formula & space group & functional & result \\
\hline
alpha-P$_4$S$_7$ & - & r2SCAN+rVV10 & unit cell volume 1045 Å³; number of formula units Z 4 \\
tetragonal CeFeSi & P4/nmm & DFT-PBE & unit cell volume 109.3 Å³; number of atoms in the cell 6 \\